Computed values

We ran r2SCAN on W2ZnCuO8 in P1 and found that its electron density of states mass is 15 m_e, its effective density of conduction states at 300 K is 1.4e+21 per cm³, its distance to the next conduction band of its spin is 1.51 eV, its hole mass is 11 m_e, its hole density of states mass is 7.4 m_e and its effective density of valence states at 300 K is 5.1e+20 per cm³.
When CoZn2Cl6 in C2/c is calculated with r2SCAN+U+rVV10, the electron density of states mass is 20 m_e, the effective density of conduction states at 300 K is 2.3e+21 per cm³, the distance to the next conduction band of its spin is 0.01 eV, the hole mass is 12 m_e, the hole density of states mass is 13 m_e and the effective density of valence states at 300 K is 1.1e+21 per cm³.
We ran r2SCAN on Ga2MgGeN4 in I-42m and found that its electron density of states mass is 0.21 m_e, its effective density of conduction states at 300 K is 2.4e+18 per cm³, its distance to the next conduction band is 1.14 eV, its hole mass is 1.1 m_e, its hole density of states mass is 1.9 m_e and its effective density of valence states at 300 K is 6.4e+19 per cm³.
When PtKRbS2 in Imm2 is calculated with r2SCAN+rVV10, the electron density of states mass is 3.2 m_e, the effective density of conduction states at 300 K is 1.4e+20 per cm³, the distance to the next conduction band is 1.98 eV, the hole mass is 1.5 m_e, the hole density of states mass is 2.9 m_e and the effective density of valence states at 300 K is 1.2e+20 per cm³.